Simulation summary

Compound; Space group; System; Theory; Remark; Cleavage energy [J/m²]
In2Sb4Se4Te5; Cm; nanosheet, 2 layers; rVV10; -; 0.42
Pt3V2Se5Te5; Cm; nanosheet, 2 layers; rVV10; -; 0.54
ReLi2Br6; P-31m; nanosheet, 1 layer; rVV10; not the ground state; 0.25
SnKFBr2; P21/m; nanosheet, 1 layer; r2SCAN+D3(BJ); -; 0.25
digallium pentatelluride; C2/m; nanosheet, 1 layer; HSE06+D3; -; 0.21
HgB2C8N8; P-3m1; nanosheet, 2 layers; HSE06+D3; -; 0.33
Nb4GeSe8; C2/m; nanosheet, 2 layers; r2SCAN+rVV10; -; 0.45
YFBr2; P63/mmc; nanosheet, 3 layers; DFT (LDA); -; 0.19